First-principles data

rhombohedral NbKO₃ (space group No. 160), uniaxial strain ∥ [11̄00]: +0.5%; HSE06+BSE (remark: doubtful: the cells may differ in a second way, such as a distortion that only some of them made, so their differences needn't come from the stated change); electron–hole binding energy of the lowest direct excitonic state: 0.594 eV; lowest bright exciton energy: 4.021 eV